r²SCAN+rVV10, quasi-harmonic to first order, at constant pressure, with the electrons' part, if any predicts that NiS₂ (nickel disulphide) (space group No. 227) has a heat capacity at constant pressure at 300 K by r2SCAN of 65.7 J/(mol K). Experiment gives NiS2 (Pa-3) a heat capacity of 70.6 J/(mol K) (298 K).

PBEsol+DMFT gives Ti₃Si₄ (space group No. 139) (cell parameters taken from W₃Si₄) an electronic heat capacity coefficient γ of 17.199 mJ/(mol K²).

r²SCAN predicts that SrCuGe (space group No. 187) has an energy above hull of 21 meV/atom, a cohesive energy of 3.65 eV/atom, a states at Fermi level of 0.59 per eV per atom, an unenhanced Sommerfeld coefficient of 4.14 mJ/(mol K²) and a density of 5.31 g/cm³.

r²SCAN predicts that Ca8Ga2Si (space group C2/m) has an energy above hull of 40 meV/atom, a cohesive energy of 2.80 eV/atom, a states at Fermi level of 0.38 per eV per atom, an unenhanced Sommerfeld coefficient of 9.9 mJ/(mol K²) and a density of 2.43 g/cm³.

r²SCAN predicts that Ni9Ga2Al (space group P4/mmm) has an energy above hull of 0.0 meV/atom, a cohesive energy of 4.59 eV/atom, a states at Fermi level of 0.51 per eV per atom, an unenhanced Sommerfeld coefficient of 14.5 mJ/(mol K²) and a density of 8.71 g/cm³.

r²SCAN gives Mg₂RhGe₂ (space group No. 12) an energy above hull of 36 meV/atom, a cohesive energy of 3.76 eV/atom, a states at Fermi level of 0.26 per eV per atom, an unenhanced Sommerfeld coefficient of 3.10 mJ/(mol K²) and a density of 5.55 g/cm³.

r²SCAN gives Mg₃In₆Ga₂ (space group No. 139) an energy above hull of 82 meV/atom, a cohesive energy of 2.32 eV/atom, a states at Fermi level of 0.31 per eV per atom, an unenhanced Sommerfeld coefficient of 8.0 mJ/(mol K²) and a density of 5.59 g/cm³.

r²SCAN+rVV10, harmonic gives AgTe2 (space group Pa-3) a ratio of the lowest phonon gap's upper edge to its lower (1 if there is no gap) by r2SCAN of 1.43, a zero-point energy by r2SCAN of 16.4 meV per atom and a vibrational entropy at 298 K by r2SCAN of 148.8 J/(mol K).

PBEsol predicts that Sc₂InAlN₄ (space group No. 10) has a lowest optical phonon at the zone centre (negative if imaginary) of 147.8 cm⁻¹, a mean electronic relative permittivity of 8.498, a mean linear thermal expansion coefficient at 300 K of 9.787 10⁻⁶/K, a mean Grüneisen parameter at 300 K of 2.117, a heat capacity at constant pressure at 300 K of 157.28 J/(mol K) and an entropy at 298.15 K of 140.24 J/(mol K).

r²SCAN gives CeNiP₂ (space group No. 119) an energy above hull of 0.0 meV/atom, a cohesive energy of 5.02 eV/atom, a states at Fermi level of 0.51 per eV per atom, an unenhanced Sommerfeld coefficient of 4.76 mJ/(mol K²) and a density of 6.33 g/cm³.

PBEsol+DMFT predicts that TaW₄MoAs₆ (space group No. 156) (+1.6% [0001] uniaxial strain) has an electronic heat capacity coefficient γ of 29.39 mJ/(mol K²).

r²SCAN gives Rh₄AuAl₅ (space group No. 123) an energy above hull of 34 meV/atom, a cohesive energy of 5.30 eV/atom, a states at Fermi level of 0.25 per eV per atom, an unenhanced Sommerfeld coefficient of 5.9 mJ/(mol K²), a density of 8.96 g/cm³ and a formation energy with spin-orbit coupling of -0.983 eV/atom.

r²SCAN predicts that Y₃Ge₂Si₂ (space group No. 12) has an energy above hull of 25 meV/atom, a cohesive energy of 5.02 eV/atom, a states at Fermi level of 0.46 per eV per atom, an unenhanced Sommerfeld coefficient of 7.56 mJ/(mol K²) and a density of 5.23 g/cm³.

r²SCAN gives La₆AuSi₂ (space group No. 71) an energy above hull of 52 meV/atom, a cohesive energy of 4.60 eV/atom, a states at Fermi level of 0.90 per eV per atom, an unenhanced Sommerfeld coefficient of 19.08 mJ/(mol K²), a density of 6.64 g/cm³ and a formation energy with spin-orbit coupling of -0.566 eV/atom.

r²SCAN gives Zr2RuPtBi2 (space group I-42d) a vibrational entropy (50 K) of 25.2 J/(mol K), a vibrational entropy (100 K) of 81.0 J/(mol K), a vibrational entropy (200 K) of 166.2 J/(mol K), a vibrational entropy (298 K) of 222.6 J/(mol K), a vibrational entropy (600 K) of 324.6 J/(mol K) and a vibrational entropy (1000 K) of 400.8 J/(mol K).

r²SCAN+rVV10 gives AgTe₅ (space group No. 8) an energy above hull of 114 meV/atom, a cohesive energy of 2.52 eV/atom, a states at Fermi level of 0.38 per eV per atom, an unenhanced Sommerfeld coefficient of 5.40 mJ/(mol K²), a density of 6.04 g/cm³ and a formation energy with spin-orbit coupling of 0.093 eV/atom.